At the DFT-r2SCAN level, Mg3Ga2Sn (P4/mmm, no. 123) shows an avg. Bader vol. (Mg) of 7.1 Å³, an avg. Bader vol. (Ga) of 32.1 Å³ and an avg. Bader vol. (Sn) of 35.9 Å³.
At the DFT-r2SCAN level, Ca2Zn4In3Al (P-4m2) shows an avg. Bader vol. (Ca) of 15.4 Å³, an avg. Bader vol. (Zn) of 21.2 Å³, an avg. Bader vol. (In) of 27.5 Å³ and an avg. Bader vol. (Al) of 18.1 Å³.
At the DFT-r2SCAN level, Hf3MoAl8 (R3m, no. 160) shows an avg. Bader vol. (Hf) of 16.7 Å³, an avg. Bader vol. (Mo) of 21.7 Å³ and an avg. Bader vol. (Al) of 15.7 Å³.
According to r²SCAN+U, CaLaFeVO6 (Pc, no. 7) has an avg. Bader vol. (Ca) of 11.5 Å³, an avg. Bader vol. (La) of 17.0 Å³, an avg. Bader vol. (Fe) of 7.3 Å³, an avg. Bader vol. (V) of 6.7 Å³ and an avg. Bader vol. (O) of 12.1 Å³.
At the DFT-r2SCAN level, V2Ru3Ir3 (P-6m2, no. 187) shows an avg. Bader vol. (V) of 8.7 Å³, an avg. Bader vol. (Ru) of 14.3 Å³ and an avg. Bader vol. (Ir) of 16.1 Å³.
According to DFT-r2SCAN, LaOF (Pnma) has an avg. Bader vol. (La) of 18.3 Å³, an avg. Bader vol. (O) of 16.0 Å³ and an avg. Bader vol. (F) of 13.4 Å³.
According to DFT-r2SCAN, Zr4CuAl2 (I4mm, no. 107) has an avg. Bader vol. (Zr) of 18.3 Å³, an avg. Bader vol. (Cu) of 18.8 Å³ and an avg. Bader vol. (Al) of 21.3 Å³.
According to r²SCAN+rVV10, C12H24MnN10O8 (P-1, no. 2) has an avg. Bader vol. (Mn) of 10.3 Å³, an avg. Bader vol. (C) of 9.3 Å³, an avg. Bader vol. (O) of 19.0 Å³, an avg. Bader vol. (N) of 13.5 Å³ and an avg. Bader vol. (H) of 3.2 Å³.
At the DFT-r2SCAN level, SrCuIn4 (Cmcm, no. 63) shows an avg. Bader vol. (Sr) of 19.9 Å³, an avg. Bader vol. (Cu) of 17.8 Å³ and an avg. Bader vol. (In) of 27.0 Å³.
At the DFT-r2SCAN level, Sr2Pt2In (C2/c) shows an avg. Bader vol. (Sr) of 19.4 Å³, an avg. Bader vol. (Pt) of 30.0 Å³ and an avg. Bader vol. (In) of 27.1 Å³.
According to DFT-r2SCAN, LaMg2AgAu4 (R-3m, no. 166) has an avg. Bader vol. (La) of 22.5 Å³, an avg. Bader vol. (Mg) of 6.2 Å³, an avg. Bader vol. (Ag) of 17.6 Å³ and an avg. Bader vol. (Au) of 28.5 Å³.
According to DFT-r2SCAN, TiRhZn2 (Pmmn, no. 59) has an avg. Bader vol. (Ti) of 10.0 Å³, an avg. Bader vol. (Rh) of 19.2 Å³ and an avg. Bader vol. (Zn) of 13.7 Å³.
According to DFT-r2SCAN, TaV2Ga (P4/mmm, no. 123) has an avg. Bader vol. (Ta) of 18.6 Å³, an avg. Bader vol. (V) of 12.3 Å³ and an avg. Bader vol. (Ga) of 17.4 Å³.
At the DFT-r2SCAN level, Sr4Ca3Sn3N2 (Cmmm, no. 65) shows an avg. Bader vol. (Sr) of 20.7 Å³, an avg. Bader vol. (Ca) of 15.4 Å³, an avg. Bader vol. (Sn) of 50.5 Å³ and an avg. Bader vol. (N) of 21.1 Å³.
According to DFT-r2SCAN, Li3BP2O8 (P-1, no. 2) has an avg. Bader vol. (Li) of 3.2 Å³, an avg. Bader vol. (B) of 1.1 Å³, an avg. Bader vol. (P) of 2.7 Å³ and an avg. Bader vol. (O) of 15.4 Å³.
At the DFT-r2SCAN level, CsK2AlO3 (C2/m, no. 12) shows an avg. Bader vol. (Cs) of 31.9 Å³, an avg. Bader vol. (K) of 19.6 Å³, an avg. Bader vol. (Al) of 3.8 Å³ and an avg. Bader vol. (O) of 19.0 Å³.
According to r²SCAN+rVV10, La8GeSb3Te4 (R-3m, no. 166) has an avg. Bader vol. (La) of 24.6 Å³, an avg. Bader vol. (Ge) of 39.0 Å³, an avg. Bader vol. (Sb) of 43.7 Å³ and an avg. Bader vol. (Te) of 43.9 Å³.
At the DFT-r2SCAN level, KBa2PaO5 (Immm) shows an avg. Bader vol. (K) of 23.3 Å³, an avg. Bader vol. (Ba) of 26.2 Å³, an avg. Bader vol. (Pa) of 15.6 Å³ and an avg. Bader vol. (O) of 17.9 Å³.
At the DFT-r2SCAN level, Fe3Pt13 (Amm2, no. 38) shows an avg. Bader vol. (Fe) of 10.0 Å³ and an avg. Bader vol. (Pt) of 16.1 Å³.
At the DFT-r2SCAN level, ScPd2Zn3 (P6/mmm) shows an avg. Bader vol. (Sc) of 12.5 Å³, an avg. Bader vol. (Pd) of 19.4 Å³ and an avg. Bader vol. (Zn) of 14.9 Å³.
At the r²SCAN+U level, Zn2FeTeO6 (P1, no. 1) shows an avg. Bader vol. (Zn) of 9.3 Å³, an avg. Bader vol. (Fe) of 9.5 Å³, an avg. Bader vol. (Te) of 8.6 Å³ and an avg. Bader vol. (O) of 12.1 Å³.
According to DFT-r2SCAN, Sc2ZrC2 (R-3m, no. 166) has an avg. Bader vol. (Sc) of 17.4 Å³, an avg. Bader vol. (Zr) of 11.8 Å³ and an avg. Bader vol. (C) of 17.4 Å³.
According to r²SCAN+rVV10, Pb2GeCl6 (P2_1/c, no. 14) has an avg. Bader vol. (Pb) of 23.1 Å³, an avg. Bader vol. (Ge) of 15.6 Å³ and an avg. Bader vol. (Cl) of 28.7 Å³.
According to r²SCAN+U, delafossite AgCrO2 (R-3m, no. 166) has an avg. Bader vol. (Ag) of 17.9 Å³, an avg. Bader vol. (Cr) of 7.7 Å³ and an avg. Bader vol. (O) of 11.2 Å³.